DFT results

Task: estimate the r²SCAN result for Ag2BeS2Se2Si in Pc, #7.
Answer: high-frequency dielectric constant ε_∞ (r2SCAN) 6.30